Formula	Space group	Case	Method	Result
Y5Zr3N8	R-3m	-	r2SCAN	elastic shear modulus 148 GPa; Young's modulus 358 GPa; Poisson ratio 0.21; density ρ 6.39 g/cm³; B 204 GPa; universal anisotropy 0.01
Li2Cu2PuS4	C2/m	-	HSE06	calculated energy band gap 0.9 eV
CGeSi3	C2/m	-	OFR2	average DOS within approximately ±0.2 eV of the Fermi level 0.102 states/eV per atom
Cu2Ga2Te3Se	C2	(11-1) surface, against: TiO2	r2SCAN+rVV10	surface semilocal ionization energy 4.84 eV; surface electron affinity χ from a semilocal functional 4.16 eV